At the r2SCAN level, TaNbN2 [Pc] shows a volume of the conventional unit cell (8 atoms) of 86.57 Å³ and a volume per atom of 10.82 Å³.
According to r2SCANh, KMnS2 [No. 62] has a volume of the conventional unit cell (Z = 4) of 371.5 Å³.
At the r2SCAN level, NaAg2Be4Al3O10 [R-3m] shows a volume of the conventional unit cell (hexagonal axes) of 538.2 Å³, a number of formula units Z of 3 and a volume per atom of 8.970 Å³.
According to MACE-MPA-0 (machine-learned potential), Sr3Sc2Ag2O5Se2 [No. 139] has a volume of the conventional unit cell (28 atoms) of 487.2 Å³ and a volume per atom of 17.40 Å³.
According to r2SCAN, BeGa2S4 [I-4] has a volume of the conventional unit cell (14 atoms) of 268.5 Å³.
According to r2SCAN+rVV10, La2Pd2S5 [C2/m] has a volume of the conventional unit cell of 407.2 Å³ and a number of atoms in the cell of 18.
At the SG4 level, In3Ga5Al2P6As4 [No. 5] shows a volume of the conventional unit cell (40 atoms) of 904.0 Å³ and a volume per atom of 22.60 Å³.
According to MACE-MPA-0 (machine-learned potential), MnRhPd6 [No. 69] has a volume of the conventional unit cell (Z = 4) of 487.4 Å³.